Calculated properties

[self-consistent phonons (a learned potential corrected by r²SCAN, on DFT's structure as the potential relaxed it when warm)] Ca3In2O6 [Pmc2_1, orthorhombic]: lowest temperature of dynamical stability from SCPH with an r2SCAN-corrected MLIP = 0.0 K, degree of anharmonicity σ at 300 K from SCPH with a machine-learned potential corrected to r2SCAN, neglecting zero-point vibrations = 0.21, static frequency of the softest cell-doubling mode at 300 K (SCPH, r2SCAN-corrected potential) = 84 1/cm, static SCPH frequency of the lowest zone-center optical mode at 300 K using an r2SCAN-corrected MLIP = 40 1/cm, SCPH lowest static phonon frequency of the superlattice at 300 K with an interatomic potential corrected to the r2SCAN level = 40 1/cm, SCPH phonon entropy Sph(300 K) from an ML potential with an r²SCAN correction = 230 J/(mol K)